First-principles data

| crystal | symmetry | system | functional | remark | result |
|---|---|---|---|---|---|
| Zr₃Ti₃Mo₄Te₃Se₇S₁₀ | No. 143 | - | DFT (r2SCAN) | - | volume per atom 24.0 A^3/atom |
| BaLaNi₂As₂ | No. 164 | (112̄0) face, t_film = 6.2 Å | hybrid DFT (HSE06) | - | computed energy band gap 0.00 eV |
| Y₂TeSe₂ | No. 71 | - | HSE06+D3 | - | net spin moment 0.00 μB/atom |
| BaPdPtAl | No. 160 | - | DFT (r2SCAN) | - | ε″ (interband, 3 eV) 9.1; ε″ (interband, 5 eV) 3.7 |
| Li2Sr2PBi | P-6m2 | - | hybrid DFT (HSE06) | - | ρ_calc 4.615 g/cm³; mean nearest-neighbor separation 2.881 Å; lattice parameter a 4.619 Å; lattice constant c 8.355 Å; mean bond length between the Bi site and its 3 nearest neighbours 2.667 Å |
| Mg₂TiSnO₆ | No. 146 | electrons | r2SCAN + SOC | - | thermoelectric power (TEP) at 900 K with doping of 1e+18 per cubic centimetre -795 uV/K; thermoelectric power (TEP) at 900 K with doping of 1e+19 per cubic centimetre -597 uV/K; thermoelectric power (TEP) at 900 K with doping of 1e+20 per cubic centimetre -399 uV/K; thermoelectric power (TEP) at 900 K with doping of 1e+21 per cubic centimetre -203 uV/K |
| YAlO3 | Pnma | Si on Al's site | r2SCAN, against HSE06's band edges | - | donor ionization energy 0.78 eV; acceptor ionisation energy (EA − EV) 6.58 eV; deepest defect energy level (above the VBM or below the CBM, whichever is closer) 0.78 eV |
| a-Fe–Hf–B (59 at.% Fe, 9 at.% Hf and 32 at.% B) | - | - | DFT (r2SCAN) | a learned potential made the glass | harmonic vibrational heat capacity per unit mass at 500 K 0.439 kJ/(kg K); harmonic vibrational heat capacity per unit mass at 600 K 0.449 kJ/(kg K) |
| melt-quenched amorphous Si-B-Ca-O-N (cation ratio Si:B:Ca = 89:6:5, N/(N+O) = 0.68) | - | - | r2SCAN+rVV10 | a learned potential made the glass | electronic dielectric constant 3.40; static dielectric constant ε0 7.23 |
| LiAc₂RuO₆ | No. 12 | - | r2SCAN shifted to the HSE06 gap | - | long-wavelength limit of the optical refractive index n∞ 2.30; high-frequency dielectric constant 5.28; refractive index at 589 nm 2.43; Δn(λ → ∞) 0.033; double refraction for 589 nm light 0.056; direct optical absorption onset E_onset at 1 μm⁻¹ 2.84 eV |
| Bi₂Sn₂Te₅ | No. 164 | - | hybrid DFT (HSE06) | - | computed energy band gap 0.00 eV |
| NdNbO₄ | No. 15 | - | hybrid DFT (HSE06) | 4f levels left out | computed energy band gap 5.29 eV |
| palmierite-type Sr₃V₂O₈ | - | - | r2SCAN shifted to the HSE06 gap | - | direct optical absorption onset E_onset at 1 μm⁻¹ 5.47 eV; computed energy difference ΔE (absorption onset minus band gap) 0.19 eV; direct optical absorption onset E_onset at 10 μm⁻¹ 5.59 eV; 589 nm absorption coefficient due to k-conserving transitions 0.00 per μm; ideal solar cell efficiency for a 0.5 μm thick absorber with direct absorption only 0.0 % |
| SrSnIrO₆ | No. 163 | - | DFT (r2SCAN) | - | main component Vzz of the EFG tensor at O 7.14 ×10²¹ V/m²; EFG asymmetry (O) 0.43; O quadrupolar coupling constant CQ (absolute value) 4.42 MHz; highest O NQR frequency 1.28 MHz |
| Li4PbO4 | Cmcm | - | DFT (r2SCAN) | - | Li a-axis RMS displacement at 298 K 0.103 Å; root-mean-square displacement of lithium atoms along b at 298 K 0.103 Å; rms thermal displacement of Li atoms parallel to c at 298 K 0.105 Å; Pb a-axis RMS displacement at 298 K 0.072 Å; root-mean-square displacement of lead atoms along b at 298 K 0.093 Å; rms thermal displacement of Pb atoms parallel to c at 298 K 0.072 Å |
| PdZrF6 | P-31c | - | DFT (r2SCAN) | - | K/G 1.57; longitudinal speed of sound 3.68 km s⁻¹; transverse sound velocity 2.16 km s⁻¹; average sound velocity 2.39 km s⁻¹; TD 292 K; lower limit of lattice thermal conductivity 0.75 W/(m·K) |
| Tl₃BS₃ | No. 11 | Tl on the S site, 2e Wyckoff site, (x, y, z) = (0.33, 0.25, 0.57) | r2SCAN with HSE06 band edges | further charges may be stable | ZPL energy for hole capture by the +1 charge state 0.89 eV; dFC (hole capture, initial charge state +1) 0.43 eV; avg. phonon energy (h⁺ capture at q = +1) 49 meV; classical barrier for nonradiative hole capture in charge state +1 0.12 eV; emission peak energy for radiative hole capture in charge state +1 0.46 eV; full width at half maximum of the emission band at 300 K for hole capture at charge +1 0.40 eV |
| PdP₂S₆ | No. 5 | - | r2SCAN+rVV10 | - | nearest-neighbour bond length d(P–S) 2.03 Å; nearest-neighbour bond length d(Pd–S) 2.43 Å |
| TlAgPu₂Br₈ | No. 10 | - | r2SCAN+rVV10 | - | volume per atom 34.4 A^3/atom |
| WMo₂Te₄Se₂ | No. 156 | - | r2SCAN+rVV10 | - | computed energy band gap 0.60 eV |
| LiBaPuTe₃ | No. 63 | - | hybrid DFT (HSE06) | - | computed minimum direct band gap 2.09 eV |
| ScMn2Ge2 | I4/mmm | - | DFT (r2SCAN) | - | ε″ (interband, 3 eV) 13; ε″ (interband, 5 eV) 10 |
| ReGaSi | No. 129 | - | DFT (r2SCAN) | - | bulk modulus 221 GPa |
| Cs₂Sb₂Se₅ | No. 2 | - | r2SCAN+rVV10 | - | energy above the convex hull 74 meV/atom; cohesive energy 2.99 eV atom⁻¹; ρ_calc 4.72 g/cm³; heat of formation with spin-orbit effects included -0.691 eV atom⁻¹ |
| Cd3S2Te | Imm2 | (010) surface, 12.8 Å film | DFT (PBEsol) | - | valence band maximum below the vacuum level 5.29 eV |
| La₂Pd₅Zn | No. 107 | - | DFT (r2SCAN) | elastically unstable | ρ_calc 9.01 g/cm³ |
| Y6As3TeSe2 | C2/m | - | r2SCAN+rVV10 | - | ε″ (interband, 0.5 eV) 6.2; ε″ (interband, 0.75 eV) 3.9; ε″ (interband, 1 eV) 6.1; ε″ (interband, 1.25 eV) 2.8; ε″ (interband, 1.5 eV) 1.7; ε″ (interband, 2 eV) 1.3 |
| RuP | No. 71 | - | DFT (PBEsol) | - | volume per atom 13.4 A^3/atom |
| VTe2 | P63/mmc | - | r2SCAN+rVV10 | - | 3d orbital population per V atom (occupied states) 3.9; V 3d-band center vs. EF (occupied states) -1.80 eV; 5s orbital population per Te atom (occupied states) 1.9; Te 5s-band center vs. EF (occupied states) -11.25 eV; 5p orbital population per Te atom (occupied states) 4.3; Te 5p-band center vs. EF (occupied states) -2.90 eV |
| SrPtAuIn | R3m | - | DFT (r2SCAN) | - | 5p orbital population per In atom (occupied states) 2.4; In 5p-band center vs. EF (occupied states) -3.14 eV |
| Pt | - | +1% uniaxial strain parallel to [001] | MEAM (force field) | - | elastic strain energy 0.701 meV/atom; uniaxial stress (+ tensile, − compressive) 1.514 GPa |
| C₈H₂₀AuF₆N₄P | No. 12 | - | r2SCAN+rVV10 | - | me* along b 1.5 m₀; electron effective mass along the a axis 1.8 m₀ |